Computed values

Calculations on H(i) in orthorhombic scandium(III) molybdate with DD-RSH-CAM yield a transition level above valence band (+1/0) of 5.22 eV, a transition level below conduction band (+1/0) of 2.17 eV, a transition level above valence band (0/-1) of 7.26 eV and a transition level below conduction band (0/-1) of 0.13 eV. Calculations on BaSr2Ge3O9 (space group P-1) with r²SCAN yield a bulk modulus of 69 GPa. With HSE06 + spin-orbit coupling, we obtain for In0.25Al0.25Ga0.5Sb/In0.375Al0.625Sb on In0.25Al0.75Sb(001) an electron barrier from the first layer into the second of 0.429 eV, a hole barrier from the first layer into the second of 0.153 eV, a theoretical first layer's gap of 0.667 eV and a theoretical second layer's gap of 1.25 eV. With r²SCAN, we obtain for Sc8RuCu2 (space group C2/m, No. 12) a states at the Fermi level of 0.43 per eV per atom. Calculations on PbNbO3 (space group Pm-3m, No. 221) with PBEsol yield a volume of 13.2 Å³/atom. With r2SCAN + spin-orbit coupling, we obtain for Fe2NiPd6 (space group Fmmm, No. 69) a spin magnetisation of 0.89 T. With PBEsol, we obtain for MgCd5S2Te4 (space group P3m1, No. 156) a volume of 30.6 Å³/atom. Calculations on ordered ScGa0.25Al0.75 (space group R-3m, No. 166) with r²SCAN yield a shear modulus of 43.8 GPa, a Young's modulus of 111 GPa, a Poisson ratio of 0.27, a density of 3.61 g/cm³, a hydrostatic bulk modulus of 81.7 GPa and a universal anisotropy index of 6.4.